formula & symmetry & method & result \\
\hline
LaMgIr$_2$Ga$_2$ & P$\bar{3}$m1 & r2SCAN & Im ε$_{inter}$ at ħω = 3 eV 11; Im ε$_{inter}$ at ħω = 5 eV 7.2 \\
Ag$_3$O & P2$_1$/m & r2SCAN & Im ε$_{inter}$ at ħω = 3 eV 7.5; Im ε$_{inter}$ at ħω = 5 eV 5.1 \\
TaRu & Pmma & r2SCAN & Im ε$_{inter}$ at ħω = 0.5 eV 48; Im ε$_{inter}$ at ħω = 0.75 eV 41; Im ε$_{inter}$ at ħω = 1 eV 31; Im ε$_{inter}$ at ħω = 1.25 eV 38; Im ε$_{inter}$ at ħω = 1.5 eV 33; Im ε$_{inter}$ at ħω = 2 eV 28 \\
Ca3AgGe3 & Cmcm & r2SCAN & Im ε$_{inter}$ at ħω = 0.5 eV 9.1; Im ε$_{inter}$ at ħω = 0.75 eV 12; Im ε$_{inter}$ at ħω = 1 eV 17; Im ε$_{inter}$ at ħω = 1.25 eV 17; Im ε$_{inter}$ at ħω = 1.5 eV 18; Im ε$_{inter}$ at ħω = 2 eV 17 \\
Sc$_6$Ni$_5$Zn & Cmmm & r2SCAN & Im ε$_{inter}$ at ħω = 3 eV 12; Im ε$_{inter}$ at ħω = 5 eV 9.0 \\
Sr$_2$Cu$_3$AgP$_4$ & P$\bar{4}$m2 & r2SCAN & Im ε$_{inter}$ at ħω = 3 eV 8.6; Im ε$_{inter}$ at ħω = 5 eV 8.4 \\
LaYPd & P2$_1$/c & r2SCAN & Im ε$_{inter}$ at ħω = 0.5 eV 78; Im ε$_{inter}$ at ħω = 0.75 eV 51; Im ε$_{inter}$ at ħω = 1 eV 39; Im ε$_{inter}$ at ħω = 1.25 eV 35; Im ε$_{inter}$ at ħω = 1.5 eV 27; Im ε$_{inter}$ at ħω = 2 eV 15 \\
Sc$_3$Co$_2$Ge$_7$ & Cmmm & r2SCAN & Im ε$_{inter}$ at ħω = 0.5 eV 59; Im ε$_{inter}$ at ħω = 0.75 eV 32; Im ε$_{inter}$ at ħω = 1 eV 30; Im ε$_{inter}$ at ħω = 1.25 eV 27; Im ε$_{inter}$ at ħω = 1.5 eV 28; Im ε$_{inter}$ at ħω = 2 eV 27 \\
Pt$_3$Ag$_3$Au & P6$_3$/m & r2SCAN & Im ε$_{inter}$ at ħω = 3 eV 11; Im ε$_{inter}$ at ħω = 5 eV 5.0 \\
Ca$_3$Ni$_2$Zn$_7$ & R$\bar{3}$m & r2SCAN & Im ε$_{inter}$ at ħω = 0.5 eV 134; Im ε$_{inter}$ at ħω = 0.75 eV 63; Im ε$_{inter}$ at ħω = 1 eV 34; Im ε$_{inter}$ at ħω = 1.25 eV 28; Im ε$_{inter}$ at ħω = 1.5 eV 22; Im ε$_{inter}$ at ħω = 2 eV 14 \\
ScGa$_2$Al & P4/mmm & r2SCAN & Im ε$_{inter}$ at ħω = 0.5 eV 11; Im ε$_{inter}$ at ħω = 0.75 eV 9.1; Im ε$_{inter}$ at ħω = 1 eV 14; Im ε$_{inter}$ at ħω = 1.25 eV 16; Im ε$_{inter}$ at ħω = 1.5 eV 30; Im ε$_{inter}$ at ħω = 2 eV 44 \\
CaYRh$_2$ & P4/mmm & r2SCAN & Im ε$_{inter}$ at ħω = 0.5 eV 28; Im ε$_{inter}$ at ħω = 0.75 eV 30; Im ε$_{inter}$ at ħω = 1 eV 33; Im ε$_{inter}$ at ħω = 1.25 eV 20; Im ε$_{inter}$ at ħω = 1.5 eV 13; Im ε$_{inter}$ at ħω = 2 eV 9.1 \\
Ca$_2$Mg$_3$Cd & P6$_3$/mmc & r2SCAN & Im ε$_{inter}$ at ħω = 0.5 eV 67; Im ε$_{inter}$ at ħω = 0.75 eV 62; Im ε$_{inter}$ at ħω = 1 eV 47; Im ε$_{inter}$ at ħω = 1.25 eV 30; Im ε$_{inter}$ at ħω = 1.5 eV 23; Im ε$_{inter}$ at ħω = 2 eV 8.3 \\
Sr$_2$Rh$_5$InB$_2$ & P4/mbm & r2SCAN & Im ε$_{inter}$ at ħω = 3 eV 10; Im ε$_{inter}$ at ħω = 5 eV 7.2 \\
CaAgP & P$\bar{6}$2m & r2SCAN & Im ε$_{inter}$ at ħω = 3 eV 18; Im ε$_{inter}$ at ħω = 5 eV 7.8 \\
Y$_4$NiTeSe$_2$ & P2/m & r²SCAN+rVV10 & Im ε$_{inter}$ at ħω = 3 eV 7.6; Im ε$_{inter}$ at ħω = 5 eV 8.7 \\
RhIr$_4$ & I4/m & r2SCAN & Im ε$_{inter}$ at ħω = 3 eV 17; Im ε$_{inter}$ at ħω = 5 eV 4.8 \\
Ca2Au7Zn & P-4m2 & r2SCAN & Im ε$_{inter}$ at ħω = 0.5 eV 86; Im ε$_{inter}$ at ħω = 0.75 eV 40; Im ε$_{inter}$ at ħω = 1 eV 29; Im ε$_{inter}$ at ħω = 1.25 eV 20; Im ε$_{inter}$ at ħω = 1.5 eV 15; Im ε$_{inter}$ at ħω = 2 eV 10 \\
CaMgCuAl & C2/m & r2SCAN & Im ε$_{inter}$ at ħω = 0.5 eV 99; Im ε$_{inter}$ at ħω = 0.75 eV 53; Im ε$_{inter}$ at ħω = 1 eV 47; Im ε$_{inter}$ at ħω = 1.25 eV 24; Im ε$_{inter}$ at ħω = 1.5 eV 19; Im ε$_{inter}$ at ħω = 2 eV 13 \\
Mg$_5$ZnIn & P4/mmm & r2SCAN & Im ε$_{inter}$ at ħω = 3 eV 6.3; Im ε$_{inter}$ at ħω = 5 eV 1.1 \\
Ba$_2$AgGa & P4/mmm & r2SCAN & Im ε$_{inter}$ at ħω = 0.5 eV 40; Im ε$_{inter}$ at ħω = 0.75 eV 58; Im ε$_{inter}$ at ħω = 1 eV 35; Im ε$_{inter}$ at ħω = 1.25 eV 17; Im ε$_{inter}$ at ħω = 1.5 eV 14; Im ε$_{inter}$ at ħω = 2 eV 7.3 \\
MgGa$_{12}$ & Im$\bar{3}$ & r2SCAN & Im ε$_{inter}$ at ħω = 0.5 eV 252; Im ε$_{inter}$ at ħω = 0.75 eV 127; Im ε$_{inter}$ at ħω = 1 eV 97; Im ε$_{inter}$ at ħω = 1.25 eV 62; Im ε$_{inter}$ at ħω = 1.5 eV 38; Im ε$_{inter}$ at ħω = 2 eV 17 \\
MAX-phase V$_2$GaC & - & r2SCAN & Im ε$_{inter}$ at ħω = 3 eV 18; Im ε$_{inter}$ at ħω = 5 eV 14 \\
ScIn$_2$Ga & P4/mmm & r2SCAN & Im ε$_{inter}$ at ħω = 3 eV 13; Im ε$_{inter}$ at ħω = 5 eV 7.8 \\
Ba$_2$Pd$_3$P$_3$ & Immm & r2SCAN & Im ε$_{inter}$ at ħω = 0.5 eV 33; Im ε$_{inter}$ at ħω = 0.75 eV 21; Im ε$_{inter}$ at ħω = 1 eV 12; Im ε$_{inter}$ at ħω = 1.25 eV 12; Im ε$_{inter}$ at ħω = 1.5 eV 12; Im ε$_{inter}$ at ħω = 2 eV 9.1 \\
Y$_2$Rh$_3$IrGa$_4$ & P$\bar{4}$m2 & r2SCAN & Im ε$_{inter}$ at ħω = 3 eV 10; Im ε$_{inter}$ at ħω = 5 eV 6.4 \\
Ba$_2$In$_5$Ga$_3$ & P$\bar{4}$m2 & r2SCAN & Im ε$_{inter}$ at ħω = 0.5 eV 53; Im ε$_{inter}$ at ħω = 0.75 eV 38; Im ε$_{inter}$ at ħω = 1 eV 27; Im ε$_{inter}$ at ħω = 1.25 eV 30; Im ε$_{inter}$ at ħω = 1.5 eV 29; Im ε$_{inter}$ at ħω = 2 eV 26 \\
LaBi2Cu2O4S2 & I4/mmm & r²SCAN+rVV10 & Im ε$_{inter}$ at ħω = 3 eV 2.7; Im ε$_{inter}$ at ħω = 5 eV 6.3 \\
BaPt$_3$Al$_5$ & Cmcm & r2SCAN & Im ε$_{inter}$ at ħω = 0.5 eV 65; Im ε$_{inter}$ at ħω = 0.75 eV 47; Im ε$_{inter}$ at ħω = 1 eV 34; Im ε$_{inter}$ at ħω = 1.25 eV 25; Im ε$_{inter}$ at ħω = 1.5 eV 21; Im ε$_{inter}$ at ħω = 2 eV 9.7 \\
In$_2$GaTe$_4$ & I$\bar{4}$2m & r²SCAN+rVV10 & Im ε$_{inter}$ at ħω = 0.5 eV 0.51; Im ε$_{inter}$ at ħω = 0.75 eV 2.1; Im ε$_{inter}$ at ħω = 1 eV 2.2; Im ε$_{inter}$ at ħω = 1.25 eV 1.0; Im ε$_{inter}$ at ħω = 1.5 eV 0.79; Im ε$_{inter}$ at ħω = 2 eV 3.7 \\
Nb$_5$Rh$_4$Zn & P4/mmm & r2SCAN & Im ε$_{inter}$ at ħω = 0.5 eV 110; Im ε$_{inter}$ at ħω = 0.75 eV 52; Im ε$_{inter}$ at ħω = 1 eV 28; Im ε$_{inter}$ at ħω = 1.25 eV 23; Im ε$_{inter}$ at ħω = 1.5 eV 25; Im ε$_{inter}$ at ħω = 2 eV 32 \\
Ti3Ir2Ga & P4/mmm & r2SCAN & Im ε$_{inter}$ at ħω = 3 eV 21; Im ε$_{inter}$ at ħω = 5 eV 15 \\